r2SCAN+U run on MnNi4Li5O10 [P-1, no. 2] finished: main component Vzz of the EFG tensor at Mn = -2.68 ×10²¹ V/m², electric field gradient asymmetry η at the manganese nucleus = 0.81, absolute value of the nuclear quadrupole coupling constant of manganese = 21.4 MHz, maximum manganese nuclear quadrupole resonance (NQR) frequency = 5.83 MHz
r2SCAN+rVV10 run on KH3Se2O6 [Pbcn, no. 60] finished: main component Vzz of the EFG tensor at K = -1.55 ×10²¹ V/m², electric field gradient asymmetry η at the potassium nucleus = 0.04, absolute value of the nuclear quadrupole coupling constant of potassium = 2.26 MHz, maximum potassium nuclear quadrupole resonance (NQR) frequency = 1.13 MHz, main component Vzz of the EFG tensor at Se = -39.4 ×10²¹ V/m², electric field gradient asymmetry η at the selenium nucleus = 0.23
r2SCAN+rVV10 run on CsAcMnS4 [P21/m] finished: main component Vzz of the EFG tensor at Cs = 5.41 ×10²¹ V/m², electric field gradient asymmetry η at the cesium nucleus = 0.78, absolute value of the nuclear quadrupole coupling constant of cesium = 0.449 MHz, maximum cesium nuclear quadrupole resonance (NQR) frequency = 0.090 MHz, main component Vzz of the EFG tensor at Mn = -4.38 ×10²¹ V/m², electric field gradient asymmetry η at the manganese nucleus = 0.92
r2SCAN meta-GGA run on AlCuZr6 [I4/mmm, no. 139] finished: main component Vzz of the EFG tensor at Cu = -0.46 ×10²¹ V/m², electric field gradient asymmetry η at the copper nucleus = 0.00, absolute value of the nuclear quadrupole coupling constant of copper = 2.45 MHz, maximum copper nuclear quadrupole resonance (NQR) frequency = 1.23 MHz, main component Vzz of the EFG tensor at Al = -1.00 ×10²¹ V/m², electric field gradient asymmetry η at the aluminum nucleus = 0.00
r2SCAN meta-GGA run on cubic struvite analogue CsMgAsO4·6H2O finished: main component Vzz of the EFG tensor at Cs = 0.00 ×10²¹ V/m², main component Vzz of the EFG tensor at Mg = 0.00 ×10²¹ V/m², main component Vzz of the EFG tensor at H = 2.91 ×10²¹ V/m², electric field gradient asymmetry η at the hydrogen nucleus = 0.16, absolute value of the nuclear quadrupole coupling constant of hydrogen = 0.201 MHz, maximum hydrogen nuclear quadrupole resonance (NQR) frequency = 0.159 MHz
r2SCAN meta-GGA run on Ga2Cu5Ir [Pbam, no. 55] finished: main component Vzz of the EFG tensor at Ga = 5.16 ×10²¹ V/m², electric field gradient asymmetry η at the gallium nucleus = 0.01, absolute value of the nuclear quadrupole coupling constant of gallium = 21.3 MHz, maximum gallium nuclear quadrupole resonance (NQR) frequency = 10.7 MHz
r2SCAN meta-GGA run on YMnRu [Imma] finished: main component Vzz of the EFG tensor at Ru = -4.76 ×10²¹ V/m², electric field gradient asymmetry η at the ruthenium nucleus = 0.39, absolute value of the nuclear quadrupole coupling constant of ruthenium = 53.0 MHz, maximum ruthenium nuclear quadrupole resonance (NQR) frequency = 15.4 MHz
r2SCAN+U run on Ba2YCr3O8 [P4/mmm] finished: main component Vzz of the EFG tensor at Ba = 7.39 ×10²¹ V/m², electric field gradient asymmetry η at the barium nucleus = 0.00, absolute value of the nuclear quadrupole coupling constant of barium = 42.2 MHz, maximum barium nuclear quadrupole resonance (NQR) frequency = 21.1 MHz, main component Vzz of the EFG tensor at Y = -0.73 ×10²¹ V/m², electric field gradient asymmetry η at the yttrium nucleus = 0.00